Computed values

Formula; Space group; Theory; Linear birefringence; Refraction index
LiAlF4; I-4; r2SCAN, of the electrons alone, at long wavelengths; 0.000; 1.200